DFT results

Bi4Rh2Ca3 (space group C2/m) | r2SCAN+rVV10 | electronic DOS at the Fermi energy: 0.43 per eV per atom
BaSrCuGe3 (space group Fmmm) | DFT (r2SCAN) | CIELAB lightness L*: 71 | CIELAB a*: -1 | b*: 0.00 | CIELAB chroma: 1
IrRuSrP2 (space group I-4m2) | DFT (r2SCAN) | K0: 105 GPa
CaK2Br4 (space group I4/mmm), cell parameters taken from Rb2CaBr4 | hybrid DFT (HSE06) | calculated lowest direct bandgap: 5.186 eV | directionally averaged hole effective mass (harmonic mean): 2.038 mₑ
P6_3/mmc Ho(0001)/Cmm2 V2MoO8(010) interface | r2SCAN+rVV10 with HSE06 band edges (remark: this method failed a lab check: a barrier's change between two metals on one substrate; 4f levels left out) | hole Schottky barrier: 2.38 eV
Sc4Ag2PdAl (space group R-3m) | DFT (r2SCAN) | mass per unit volume: 5.684 g cm⁻³ | mean nearest-neighbor separation: 2.860 Å | cell parameter a: 4.785 Å | unit cell dimension c: 23.38 Å | average distance from the Pd site to its 8 nearest neighbors: 2.878 Å
CuAg4In3 (space group P-6m2) | PET-OMat-S (machine-learned potential) | E_form: 0.09 eV atom⁻¹
BeAlSiO5H (space group P2_1/c) | rVV10 | effective isotropic shear modulus μ: 90.8 GPa | aggregate Young's modulus: 225 GPa | Poisson coefficient ν in the isotropic approximation: 0.241 | elastic stiffness coefficient c11: 268 GPa | elastic stiffness coefficient c12: 81.3 GPa | elastic stiffness coefficient c13: 97.4 GPa
Al5GaP5As (space group Pm), point defect Te_P (site 1 of 5), on 1 of 10 sublattice sites | WC (remark: doubtful: it includes the strain energy of another functional's geometry) | ΔE_sub: 1.42 eV
Cu2HgSiTe2Se2 (space group C2), Se on Te's site, in the growth that favours it most | r2SCAN+rVV10 with HSE06 band edges | defect formation energy at the valence band maximum (q = 0): 0.06 eV
Ga6Ti10N (space group P-31m) | DFT (r2SCAN) | frequency of the highest phonon mode: 480 cm^-1 | average phonon wavenumber: 216 cm^-1 | θD (from mean phonon frequency): 415 K | maximum phonon gap width Δω_max: 109 cm^-1 | zero-point energy: 40.2 meV atom⁻¹ | constant-volume specific heat capacity at 298 K: 0.421 J g⁻¹ K⁻¹
ordered ZnGa0.5Al1.5 (space group P-3m1) | r2SCAN, for the best-conducting or the mean polarisation | lowest plasmon energy for the electric field along the most conductive direction or averaged over directions: 14.63 eV
TiLaSbS6 (space group P2_1/m) | r2SCAN+rVV10 | net magnetization: 0.00 μB/atom
CoMnHf2 (space group Fm-3m) | DFT (r2SCAN) | elastic modulus c11: 309 GPa | elastic modulus c12: 90.0 GPa | elastic modulus c44: 73.9 GPa
Al7Zn (space group Fm-3m) | DFT (r2SCAN) | ε1 at 633 nm: -51 | ε2 at 633 nm: 45
CuSrAs (space group P6_3/mmc) | r2SCAN shifted to the HSE06 gap | calculated absorption onset relative to the band gap: 0.45 eV | photon energy hν at the 10 per micron onset of direct absorption: 2.12 eV | α_direct at λ = 589 nm: 9.6 per μm | limiting efficiency of a 0.5-micrometre-thick solar cell based on the direct absorption spectrum: 11.2 %
PuK2CsO5 (space group Immm) | DFT (r2SCAN) | splitting between the top valence band and the next same-spin band: 0.00 eV
InB3AsBi3 (space group Amm2) | MACE-MPA-0 (machine-learned potential) | lowest optical phonon frequency at Γ (imaginary shown as negative): 51.20 cm^-1
PtSe6Br2 (space group P-1) | rVV10 | lowest optical phonon frequency at Γ (imaginary shown as negative): 47.58 cm^-1
SnCaTeO6 (space group P-31c), mobile electrons | r2SCAN with spin–orbit coupling | largest ratio of power factor to scattering time at 300 K: 2.7 ×10¹⁰ W/(m K² s) | largest ratio of power factor to scattering time at 600 K: 7.5 ×10¹⁰ W/(m K² s) | largest ratio of power factor to scattering time at 900 K: 14 ×10¹⁰ W/(m K² s)
AgSrP (space group P-6m2) | DFT (r2SCAN) | Sr 4d PDOS at EF (states/eV/Sr atom): 0.13 | Ag 4d PDOS at EF (states/eV/Ag atom): 0.016 | P 3p PDOS at EF (states/eV/P atom): 0.068
Zn4RuTi5 (space group P4/mmm) | DFT (r2SCAN) | electronic DOS at the Fermi energy: 0.32 per eV per atom
AlGaNi4Zr2 (space group P-3m1) | DFT (r2SCAN) | magnitude of the Ga quadrupole coupling constant: 44.7 MHz | Ga NQR frequency ν_NQR (highest line): 22.4 MHz | main component Vzz of the EFG tensor at Al: 3.87 ×10²¹ V/m² | Al-site field-gradient asymmetry parameter: 0.00 | magnitude of the Al quadrupole coupling constant: 13.7 MHz | Al NQR frequency ν_NQR (highest line): 4.12 MHz
GaGeO3 (space group Cc), wavelength: 193, thickness: 2000, diameter: 50, bias: 3, gap: HSE06, bands: semilocal | AMSET (on r2SCAN's bands) | electron drift mobility in the photodiode: 5.3 cm² V⁻¹ s⁻¹ | hole mobility in the photodiode: 1.2 cm² V⁻¹ s⁻¹